{"formula": "C21H16ClNO", "sg": "P-1", "xc": "r2SCAN+rVV10 shifted to the HSE06 gap", "n (λ = 589 nm, E at 20° to a)": 1.74, "principal refractive index at 589 nm (38° from b)": 1.92, "refractive index n for 589 nm light polarised at 43° to the c axis": 2.19}
{"formula": "K2NaHTe", "sg": "P4/mmm", "xc": "r2SCAN+rVV10 shifted to the HSE06 gap", "ordinary-ray index of refraction at a wavelength of 589 nm": 2.13, "n_c(589 nm)": 2.01}
{"formula": "La4O3Br4", "sg": "Pmm2", "xc": "r2SCAN shifted to the HSE06 gap", "refractive index for 589 nm light polarised parallel to the a-axis": 2.26, "n (E ∥ b, λ = 589 nm)": 1.47, "n_c(589 nm)": 1.62}
{"formula": "tetragonal K4TlI5", "sg": "I4/m", "xc": "r2SCAN shifted to the HSE06 gap+SOC", "ordinary-ray index of refraction at a wavelength of 589 nm": 1.93, "n_c(589 nm)": 1.98}
{"formula": "monoclinic Cu2GeO3", "sg": "Cc", "xc": "r2SCAN shifted to the HSE06 gap", "589 nm index of refraction with vibration direction nearly normal to (001)": 2.22, "n (E ∥ b, λ = 589 nm)": 2.36, "n (λ = 589 nm, E at 8° to a)": 2.41}
{"formula": "Nb5V5Pd2", "sg": "Pmmm", "case": "1 + 1 superlattice", "xc": "PBEsol", "remark": "doubtful: two programs disagree under PBEsol", "589 nm refractive index": 2.812, "optical extinction coefficient at a wavelength of 589 nm": 3.890}
{"formula": "NiH3IO6·6H2O", "sg": "Pc", "xc": "r2SCAN+rVV10 shifted to the HSE06 gap", "n(589 nm, E ⊥ ab)": 1.60, "refractive index for 589 nm light polarised parallel to the a-axis": 1.62, "n (E ∥ b, λ = 589 nm)": 1.64}
{"formula": "monoclinic BiSbTe3", "sg": "P2_1/m", "xc": "r2SCAN shifted to the HSE06 gap+SOC", "n (E ∥ b, λ = 589 nm)": 4.84, "refractive index n for 589 nm light polarised at 36° to the c axis": 4.98, "n (λ = 589 nm, E at 25° to a)": 5.33}
{"formula": "trigonal Cs3LiCr2Br9", "sg": "P-3m1", "xc": "r2SCAN+U+rVV10 shifted to the HSE06 gap", "ordinary-ray index of refraction at a wavelength of 589 nm": 2.07, "n_c(589 nm)": 1.80}
{"formula": "orthorhombic NaSr3Br7", "sg": "Cmcm", "xc": "r2SCAN+rVV10 shifted to the HSE06 gap", "refractive index for 589 nm light polarised parallel to the a-axis": 1.77, "n (E ∥ b, λ = 589 nm)": 1.77, "n_c(589 nm)": 1.78}
{"formula": "triclinic C3H4KN3OS3", "sg": "P-1", "xc": "r2SCAN+rVV10 shifted to the HSE06 gap", "n (λ = 589 nm, E at 26° to a)": 1.68, "n(589 nm, E nearly ⊥ ac)": 2.18, "refractive index n for 589 nm light polarised at 34° to the c axis": 2.35}
{"formula": "monoclinic TlYP2Se6", "sg": "P2_1", "xc": "r2SCAN+rVV10 shifted to the HSE06 gap", "n (E ∥ b, λ = 589 nm)": 3.04, "n (λ = 589 nm, E at 15° to a)": 3.04, "refractive index n for 589 nm light polarised at 16° to the c axis": 3.13}